Simulation summary

Formula	Theory	Result
Ga2AsP(100) [zincblende (110)] covered by Bi2In4S9(001)	r2SCAN+rVV10 with HSE06 band edges	VBO (film − the substrate) -0.99 eV
SiC(111)B [F-43m] covered by HfS2(0001)	r2SCAN+rVV10 with HSE06 band edges	VBO (film − the substrate) -0.64 eV; CBO (film − the substrate) -1.02 eV
FeP2(001) covered by CuBS2(103)	r2SCAN+rVV10 with HSE06 band edges	VBO (film − the substrate) -0.455 eV; CBO (film − the substrate) 0.667 eV
P21/c HfO2(11-1) on P42/mnm SnO2(110)	r2SCAN+rVV10 with HSE06 band edges	VBO (film − the substrate) 0.406 eV; CBO (film − the substrate) 3.22 eV
hexagonal CdSe(10-10) covered by Th3N4(01-15)	r2SCAN+rVV10 with HSE06 band edges	VBO (film − the substrate) 1.09 eV; CBO (film − the substrate) 1.87 eV
Ga2AsP(100) [zincblende (110)] covered by KAs(001)	r2SCAN+rVV10 with HSE06 band edges	VBO (film − the substrate) 1.13 eV; CBO (film − the substrate) 0.71 eV
BAs(110) covered by BiTaO4(110)	r2SCAN+rVV10 with HSE06 band edges	VBO (film − the substrate) -3.51 eV; CBO (film − the substrate) -1.05 eV
CaMg2As2(0001) covered by rhombohedral Ga2O3(0001)	r2SCAN+rVV10 with HSE06 band edges	VBO (film − the substrate) -3.78 eV; CBO (film − the substrate) -0.98 eV
KF(100) covered by NaF(100)	r2SCAN+rVV10 with HSE06 band edges	VBO (film − the substrate) -0.210 eV; CBO (film − the substrate) 0.226 eV
MgF2(110) covered by ZnP2(001)	r2SCAN+rVV10 with HSE06 band edges	VBO (film − the substrate) 6.13 eV; CBO (film − the substrate) -1.37 eV
BeS(110) covered by Si(111)	r2SCAN+rVV10 with HSE06 band edges	VBO (film − the substrate) 2.15 eV; CBO (film − the substrate) -0.816 eV
orthorhombic CsPbBr3(010) covered by RbLuS2(10-14)	r2SCAN+rVV10 with HSE06 band edges	VBO (film − the substrate) 0.155 eV; CBO (film − the substrate) 1.72 eV
Fm-3m MgO(100) on Fd-3m ZnGa2O4(100)	r2SCAN+rVV10 with HSE06 band edges	VBO (film − the substrate) 2.05 eV; CBO (film − the substrate) 4.32 eV
P63mc ZnO(0001)A on P63/mmc GaS(0001), fit 2	r2SCAN+rVV10 with HSE06 band edges	VBO (film − the substrate) -1.73 eV; CBO (film − the substrate) -1.49 eV
MoSe2(0001) covered by Ag2BaS2(0001)	r2SCAN+rVV10 with HSE06 band edges	VBO (film − the substrate) 0.114 eV; CBO (film − the substrate) 0.699 eV
MnPS3(001) covered by Li2Te(111)	r2SCAN+rVV10 with HSE06 band edges	VBO (film − the substrate) 2.24 eV; CBO (film − the substrate) 2.17 eV